First-principles data

DFT-r2SCAN gives triclinic Pt5CeSb (space group #2) a Pt–Sb nearest-neighbor distance of 2.53 Å, a shortest Pt–Pt distance of 2.71 Å and a Ce–Pt nearest-neighbor distance of 3.07 Å.

DFT-r2SCAN predicts that tetragonal Sr5Ge3 (space group #140) has a shortest Ge–Ge distance of 2.61 Å and a Sr–Ge nearest-neighbor distance of 3.25 Å.

DFT-r2SCAN predicts that orthorhombic Zn11Ca3 (space group #71) has a shortest Zn–Zn distance of 2.55 Å and a Ca–Zn nearest-neighbor distance of 3.06 Å.

r2SCAN+rVV10 predicts that orthorhombic Mg3Sb2 (space group #43) has a Mg–Sb nearest-neighbor distance of 2.84 Å.